Computed values

At the r²SCAN with HSE06 band edges level, Cl replacing S in HP2-silicon disulfide (4e (0.41, 0.14, 0.58), under optimal growth conditions for forming this defect) shows a formation energy for E$_{F}$ in the middle of the band gap of 1.24 eV.
At the r2SCAN meta-GGA level, TiW (space group Cmmm, orthorhombic) shows a ρ of 12.02 g/cm^3, an energy relative to competing phases of 68 meV/atom and an E$_{coh}$ per atom of 6.31 eV/atom.
According to r2SCAN meta-GGA, Na$_{3}$Y$_{2}$InO$_{6}$ (space group C2/m, monoclinic) has a shortest In–O bond length of 2.23 angstrom, a shortest Y–O bond length of 2.28 angstrom and a shortest Na–O bond length of 2.44 angstrom.
According to HSE06 + SOC, holes in TaNiTe5 (space group Cmcm) has a Seebeck coefficient at 900 K and a carrier concentration of 1e+18 cm⁻³ of -4 uV/K, a Seebeck coefficient at 900 K and a carrier concentration of 1e+19 cm⁻³ of -4 uV/K, a Seebeck coefficient at 900 K and a carrier concentration of 1e+20 cm⁻³ of -4 uV/K and a Seebeck coefficient at 900 K and a carrier concentration of 1e+21 cm⁻³ of -5 uV/K.
According to r2SCAN meta-GGA, Zr$_{2}$CuAl (space group Amm2, orthorhombic) has a (ρλ)_max (worst transport axis) of 23.9 ×10⁻¹⁶ Ω m².
According to r²SCAN + SOC, n-type carriers in Na$_{4}$P$_{2}$S$_{6}$ (sodium hexathiohypodiphosphate) (space group C2/m, monoclinic) has a peak τ-scaled power factor σS²/τ at room temperature under the constraint abs(S) ≥ 100 μV K⁻¹ of 5.0 ×10¹⁰ W/(m K² s).
According to r2SCAN meta-GGA, V$_{6}$AuSn (space group Pm$\bar{3}$, cubic) has a modulus of elasticity in shear of 72.1 GPa, an E of 183 GPa, a Poisson's ratio σ of 0.27, a ρ of 8.48 g/cm^3, an incompressibility K of 132 GPa and a universal elastic anisotropy index of 0.24.
According to HSE06 + SOC, Hf2ZrPt4Sb4 (space group I-42m) has a Seebeck coefficient α at 900 K without doping of 1 uV/K.
At the r²SCAN+rVV10 level, YSc$_{2}$Sb (space group Cmcm, orthorhombic) shows a K$_{0}$ of 67 GPa.
At the r2SCAN meta-GGA level, a self-trapped electron in gamma-Ca2SiO4 (space group Pnma) shows a self-trapping energy E$_{ST}$ of 0.07 eV, an E$_{c}$ − E$_{t}$ of 1.21 eV and a structural distortion energy ΔE$_{dist}$ of 1.14 eV.
At the r2SCAN meta-GGA level, Y$_{6}$Co$_{2}$Ga (space group Immm, orthorhombic) shows a Co–Co nearest-neighbor distance of 2.16 angstrom, a shortest Y–Co bond length of 2.82 angstrom and a shortest Y–Ga bond length of 2.99 angstrom.
According to WC, half-Heusler VCoSb (pressurized to 2.5 GPa) has an electronic density of states near the Fermi level (within about 0.2 eV) of 1.249 states/eV per atom, a mean Fermi velocity ⟨v$_{F}$⟩ of 1.121 10⁵ m/s, a degree of spin polarisation around E$_{F}$ of 95.27 % and a maximum spin magnetic moment on a single atom of 1.007 Bohr magnetons.
At the HSE06 hybrid DFT level, YCu$_{3}$O$_{3}$ (space group P2/c, monoclinic) shows an atomic volume of 14.0 A^3/atom.
At the r2SCAN meta-GGA level, ScHfRhCu (space group F-43m) shows a Sc 3d electron count per atom (filled states) of 1.8, a band center ε_3d − E$_{F}$ of occupied Sc states of -2.48 eV, a Hf 5d electron count per atom (filled states) of 3.0, a band center ε_5d − E$_{F}$ of occupied Hf states of -2.61 eV, a Rh 4d electron count per atom (filled states) of 8.3 and a band center ε_4d − E$_{F}$ of occupied Rh states of -3.14 eV.
According to r²SCAN+rVV10, MnW$_{2}$Se$_{2}$S$_{4}$ (space group Pc, monoclinic) has a bulk modulus divided by modulus of rigidity of 1.52, a P-wave velocity V$_{P}$ of 3.69 km/s, a shear wave velocity of 2.19 km/s, a mean sound speed of 2.42 km/s, a Debye temperature θ$_{D}$ of 271 K and a glass limit of κ$_{lat}$ of 0.64 W/(m·K).
At the r²SCAN+rVV10 level, YAgTe$_{2}$ (space group P2$_{1}$/c, monoclinic) shows an E above hull of 56 meV/atom, an E$_{coh}$ per atom of 4.16 eV/atom, a ρ of 6.07 g/cm^3 and a SOC-corrected formation energy of -1.019 eV/atom. Experimentally, YAgTe2 (trigonal, CuScS2 type, P3m1) has a density of 6.6 g/cm³ (X-ray).
According to HSE06 hybrid DFT, Ag$_{2}$BeSnS$_{4}$ (space group I$\bar{4}$, tetragonal) has a calculated E$_{g}$ of 2.08 eV.
At the HSE06 hybrid DFT level, P replacing S in ordered Mg$_{0.25}$Cd$_{0.5}$Hg$_{0.25}$S (space group I$\bar{4}$2m, tetragonal) (substituted fraction x = 1/16) (remark: doubtful: the run may have ended in a false, metastable or unconverged electronic or spin state) shows a calculated largest spacing between adjacent energy levels near the Fermi level of 1.245 eV and a calculated E$_{LUMO}$ − E$_{HOMO}$ of 0.000 eV.
According to r2SCAN meta-GGA, TaNiPt$_{4}$ (space group Cmmm, orthorhombic) has a spectral width of the hyperbolic regime of 0.00 eV and an absorptive part ε$_{2}$ of the interband dielectric function averaged from 800 to 2500 nm of 35.
At the HSE06 hybrid DFT level, NiS$_{2}$O$_{6}$ (space group R3, rhombohedral) shows a calculated minimum direct energy gap of 4.91 eV.
According to r²SCAN + SOC, ordered CuIn$_{0.5}$Ga$_{0.5}$Se$_{2}$ (space group I$\bar{4}$, tetragonal) (remark: The undoped crystal's own electrons and holes change the coefficient by 10 μV/K or more up to 10¹⁹ per cm³ at 600 K and up to 10²⁰ at 900 K, and the second set's often at heavier doping and lower temperature too. Those values, of which some even have their sign reversed, hang on the gap, and on giving electrons and holes the same relaxation time. r2SCAN usually makes a gap too narrow. HSE06 gives these bands a gap of 1.03 eV) has an intrinsic Seebeck coefficient at room temperature with DOS scattering of -405 uV/K, an intrinsic Seebeck coefficient at 600 K with DOS scattering of -178 uV/K and an intrinsic Seebeck coefficient at 900 K with DOS scattering of -113 uV/K.
At the r²SCAN+rVV10 level, amorphous Zn44In30Ga26 oxide (remark: a learned potential made the glass) shows a Cahill-Pohl minimum thermal conductivity at room temperature of 0.95 W/(m·K), a κ$_{min}$ (Cahill-Pohl, high-T limit) of 1.1 W/(m·K), a longitudinal sound velocity of 5.08 km/s and a transverse sound velocity of 2.56 km/s.
According to r2SCAN meta-GGA, La$_{2}$MgSnN (space group P4/mmm, tetragonal) has a K$_{0}$ of 75 GPa.
At the r²SCAN+rVV10 level, KOsONCl5 (space group P21/m) shows a net magnetic moment μ of 0.00 μB per atom.
At the r²SCAN+rVV10 level, antimony-121 Mössbauer spectra of Sr$_{2}$La$_{4}$Sb$_{3}$O$_{2}$ (space group I4/mmm, tetragonal) shows a ⟨δ⟩ relative to InSb of 1.53 mm/s.
According to r2SCAN meta-GGA, Y$_{8}$RuZn$_{2}$ (space group C2/m, monoclinic) has an atomic volume of 26.6 A^3/atom.
At the r2SCAN meta-GGA level, Sr$_{2}$Ca (space group I4/mmm, tetragonal) shows a (ρλ)_max (worst transport axis) of 25.4 ×10⁻¹⁶ Ω m² and a spin polarisation of the current of 5 %.
At the r2SCAN meta-GGA level, ordered SrMg$_{2}$Sn$_{1.5}$Ge$_{0.5}$ (space group P$\bar{4}$m2, tetragonal) shows a ρ of 4.32 g/cm^3.
According to r2SCAN meta-GGA, SrEuTl2 (space group P4/mmm) has a spectral width of the hyperbolic regime of 0.00 eV and an absorptive part ε$_{2}$ of the interband dielectric function averaged from 800 to 2500 nm of 30.
According to r2SCAN meta-GGA, MgZnNI (space group Pnma, orthorhombic) (T = 300 K) has a phononic part of the thermal conductivity for heat flow along the crystallographic a axis of 2.9 W/(m·K), a κ$_{lat}$ (b axis) of 2.9 W/(m·K) and a phonon thermal conductivity parallel to c of 2.0 W/(m·K).
At the r²SCAN+rVV10 level, Y$_{4}$BiAs$_{2}$Se (space group P2/m, monoclinic) shows an imaginary part of the interband dielectric function at 3 eV of 9.9 and an imaginary part of the interband dielectric function at 5 eV of 9.2.
According to r2SCAN meta-GGA, Cu2MnIn (space group Fm-3m) (remark: metallic, and in good metals electrons carry most of the heat) has an electronic thermal conductivity at room temperature from the Wiedemann–Franz law (PBEsol) of 81 W/(m·K), a bulk modulus divided by modulus of rigidity of 2.99, a P-wave velocity V$_{P}$ of 4.38 km/s, a shear wave velocity of 2.11 km/s, a mean sound speed of 2.37 km/s, a Debye temperature θ$_{D}$ of 288 K and a glass limit of κ$_{lat}$ of 0.80 W/(m·K).